CuAl3 (C2/m) | EAM (force field) | cell volume V: 112.4 Å³ | number of atoms in the cell: 8